When Ba₃SrMo₄O₁₆ (space group P1) is calculated with r²SCAN, the ν of the strongest IR band is 814 cm⁻¹, the integrated molar absorption coefficient of the strongest IR band is 3170 km/mol, the total infrared absorption intensity is 15590 km/mol and the max. polar LO freq. is 915 cm⁻¹.
We ran r2SCAN+U and HSE06 on NiInF₆ (space group P1̄) and found that its ν of the strongest IR band is 583 cm⁻¹, its integrated molar absorption coefficient of the strongest IR band is 547 km/mol, its total infrared absorption intensity is 2079 km/mol and its max. polar LO freq. is 674 cm⁻¹.
When RuSi₂ (space group Cmce) is calculated with r²SCAN, the ν of the strongest IR band is 283 cm⁻¹, the integrated molar absorption coefficient of the strongest IR band is 992 km/mol, the total infrared absorption intensity is 3786 km/mol and the max. polar LO freq. is 474 cm⁻¹.
When Ba₂TbNbO₆ (space group I4/m) is calculated with r²SCAN, the ν of the strongest IR band is 498 cm⁻¹, the integrated molar absorption coefficient of the strongest IR band is 3149 km/mol, the total infrared absorption intensity is 13014 km/mol and the max. polar LO freq. is 691 cm⁻¹.
When cesium hydride (CsH) (space group Cmcm) is calculated with r2SCAN+rVV10 and r2SCAN, the ν of the strongest IR band is 449 cm⁻¹, the integrated molar absorption coefficient of the strongest IR band is 1300 km/mol, the total infrared absorption intensity is 3698 km/mol and the max. polar LO freq. is 748 cm⁻¹.
We ran r2SCAN+U and HSE06 on CoF2 (space group P42/mnm) and found that its ν of the strongest IR band is 411 cm⁻¹, its integrated molar absorption coefficient of the strongest IR band is 329 km/mol, its total infrared absorption intensity is 672 km/mol and its max. polar LO freq. is 533 cm⁻¹.
When K2NiF4-type Ba₂ZrS₄ is calculated with r2SCAN+rVV10 and r2SCAN, the ν of the strongest IR band is 367 cm⁻¹, the integrated molar absorption coefficient of the strongest IR band is 2193 km/mol, the total infrared absorption intensity is 6225 km/mol and the max. polar LO freq. is 439 cm⁻¹.
When ScRhF₆ (space group R3̄) is calculated with r²SCAN, the ν of the strongest IR band is 507 cm⁻¹, the integrated molar absorption coefficient of the strongest IR band is 1594 km/mol, the total infrared absorption intensity is 3608 km/mol and the max. polar LO freq. is 669 cm⁻¹.